Computed values

crystal, space group, method, result
La9Pd5Pt, P1, DFT-PBEsol, cell volume V 400.9 Å³; number of formula units Z 1; volume per atom 26.73 Å³
Ru2NiSi6, Immm, DFT (r2SCAN), unit cell volume (Z = 2) 251.8 Å³